formula, space group, method, remark, result
tetragonal La2FeAlO6, I4/m, HSE06 hybrid DFT, not the ground state, unit cell volume (20 atoms) 228.8 Å³; volume per atom 11.44 Å³
monoclinic C12H15NO2, P21, r2SCAN+rVV10, -, conventional cell volume (Z = 2) 487.2 Å³
cubic TiW7, Im-3m, DFT (PBEsol), -, unit cell volume (Z = 2) 249.4 Å³
tetragonal KTlCl4, I41/a, DFT (PBE), -, conventional cell volume (Z = 4) 800.2 Å³